## monoclinic H$_4$NO$_7$P$_2$V (P2$_1$/c)
r2SCAN+U results
nearest neighbours (N–H): 1.02 Å
nearest neighbours (P–O): 1.50 Å
nearest neighbours (V–O): 1.95 Å

## monoclinic aluminum vanadate (P2/c)
DFT (r2SCAN) results
mean electron mass: 2.80 m_e

## cubic Cr$_4$IrRh (F-43m)
DFT (r2SCAN) results
absorption of a small sphere in water (400 to 700 nm): 7.1 μm²/μm³
absorption of a small sphere in water (700 to 1350 nm): 3.1 μm²/μm³

## triclinic C$_8$H$_{16}$Au$_2$N$_8$Pt (P-1)
r2SCAN+rVV10 results
hole mass (along a): 0.15 m_e
hole mass (at 2° from the normal to the ac plane): 35 m_e

## orthorhombic As$_2$CoNiPd$_2$ (Ibam)
DFT (r2SCAN) results
interband ε2 (0.5 eV): 52
interband ε2 (0.75 eV): 29
interband ε2 (1 eV): 24
interband ε2 (1.25 eV): 30
interband ε2 (1.5 eV): 21
interband ε2 (2 eV): 16

## orthorhombic nickel selenite (Pnma), (100) face, 2 O termination above O
r2SCAN+U results
moment within spheres of topmost atoms (Ni): 1.67 μB

## tetragonal GdNdO$_2$Os$_2$P$_2$ (P4mm)
DFT (r2SCAN) results
nearest neighbours (Gd–O): 2.28 Å
nearest neighbours (Os–P): 2.33 Å
nearest neighbours (Nd–O): 2.34 Å

## rhombohedral Cd$_5$S$_2$Te$_3$ (R3m)
PET-OMat-S (machine-learned potential) results
lowest optical phonon at the zone centre (negative if imaginary): 19.93 cm⁻¹